DFT results

At the PBEsol level, Ga3AlBP5 [No. 160] (remark: doubtful) shows a mean electronic relative permittivity of 10.21 and a long-wavelength refractive index (mean over directions) of 3.195.
At the r²SCAN level, Y6Al5InO18 [No. 8] shows a mean electronic relative permittivity of 3.623 and a long-wavelength refractive index (mean over directions) of 1.903.